{"formula": "Ru₃Ni₂Co₂", "sg": "#8", "xc": "r2SCAN meta-GGA", "remark": "another spin order may be lower", "total magnetic moment [μB per formula unit]": 6.46}
{"formula": "Hf₂ScCaN₄", "sg": "#194", "xc": "r2SCAN meta-GGA", "total spin moment [μB/formula unit]": 0.00}
{"formula": "1T-MnSe₂", "xc": "HSEsol", "magnetic moment per formula unit [μB]": 3.01}
{"formula": "TiAl3-type Pt₃V", "xc": "AM05", "total magnetic moment per formula unit [μB]": 0.00}
{"formula": "As₄S₄", "sg": "#15", "xc": "r2SCAN+D4", "magnetic moment [μB/formula unit]": 0.00}
{"formula": "SnGeI₄", "sg": "#10", "xc": "vdW-DF-cx", "total spin moment [μB per formula unit]": 0.00}
{"formula": "Ca₂FeC₂N₂", "sg": "#12", "xc": "r2SCAN meta-GGA", "remark": "the magnetic order is undecided", "total spin moment per formula unit [μB]": 1.83}
{"formula": "Ta₄CuNa₃O₁₂", "sg": "#115", "xc": "r2SCAN meta-GGA", "net moment [μB/formula unit]": 0.00}
{"formula": "ReInS₃", "sg": "#146", "xc": "r2SCAN+rVV10", "magnetic moment [μB/formula unit]": 0.00}
{"formula": "Ba2CuTeO6", "sg": "P-1", "xc": "r2SCAN meta-GGA", "magnetic moment per formula unit [μB]": 0.00}
{"formula": "Zn₂HgCaTe₄", "sg": "#121", "xc": "r2SCAN+rVV10", "magnetic moment per formula unit [μB]": 0.00}
{"formula": "Fr2MoAgI6", "sg": "Fm-3m", "xc": "r2SCANh", "remark": "another spin order may be lower", "total magnetic moment per formula unit [μB]": 3.0}
{"formula": "CuBaF₆", "sg": "#2", "xc": "r2SCAN meta-GGA", "total spin moment per formula unit [μB]": 0.00}
{"formula": "Ir₂EuSi₂", "sg": "#139", "xc": "r2SCAN+D4", "remark": "in its own antiferromagnetic order", "total spin moment [μB/formula unit]": 0.00}
{"formula": "NbLaBa₂O₆", "sg": "#12", "xc": "r2SCAN meta-GGA", "total magnetic moment per formula unit [μ_B]": 0.00}
{"formula": "TcHgAg₂F₈", "sg": "#10", "xc": "r2SCAN meta-GGA", "net moment per formula unit [μB]": 0.00}
{"formula": "Cs2(N3)I", "sg": "I4/mmm", "xc": "r2SCAN+rVV10", "total magnetic moment per formula unit [μ_B]": 0.00}
{"formula": "TiNi₃ZnSiO₈", "sg": "#160", "xc": "GGA-PBE", "remark": "another spin order may be lower", "total spin moment [μB/formula unit]": 6.00}
{"formula": "Li2AcNpF8", "sg": "I-4", "xc": "r2SCAN+U", "total magnetic moment per formula unit [μ_B]": 4.00}
{"formula": "Sb4AsTe7", "sg": "P-3m1", "xc": "r2SCAN+D4", "total spin moment per formula unit [μB]": 0.00}
{"formula": "Ni₄PdCo₂Fe", "sg": "#115", "xc": "GGA-PBEsol", "remark": "another spin order may be lower", "net magnetic moment [μB per formula unit]": 8.94}
{"formula": "ZrKTe₂", "sg": "#166", "xc": "r2SCAN+rVV10", "magnetic moment [μB/formula unit]": 0.4}
{"formula": "KScO2", "sg": "I-42d", "xc": "r2SCAN meta-GGA", "total magnetic moment [μB/formula unit]": 0.00}
{"formula": "Ga₇C", "sg": "#2", "xc": "r2SCAN meta-GGA", "total magnetic moment [μB per formula unit]": 0.00}
{"formula": "TlLiCl₂", "sg": "#140", "xc": "r2SCAN+rVV10", "net magnetic moment [μB per formula unit]": 0.00}
{"formula": "LaPt", "sg": "P-6m2", "xc": "r2SCAN+rVV10", "magnetic moment [μB/formula unit]": 0.00}
{"formula": "Ni₂Sc₆Ge", "sg": "#71", "xc": "r2SCAN meta-GGA", "total spin moment [μB/formula unit]": 0.00}
{"formula": "Cu₅Co₆Ru₃", "sg": "#156", "xc": "GGA-PBE", "remark": "another spin order may be lower", "magnetic moment [μB/formula unit]": 7.67}
{"formula": "CrPt₃O₈", "sg": "#186", "xc": "r2SCAN meta-GGA", "total magnetic moment [μB per formula unit]": 2.00}
{"formula": "CrNi15Sb4", "sg": "P21/m", "xc": "r2SCAN meta-GGA", "magnetic moment [μB per formula unit]": 0.00}
{"formula": "FeP₃N₆", "sg": "#72", "xc": "r2SCAN+rVV10", "magnetic moment [μB/formula unit]": 1.0}
{"formula": "Eu6UO12", "sg": "R-3", "xc": "r2SCAN meta-GGA", "total spin moment [μB/formula unit]": 36.00}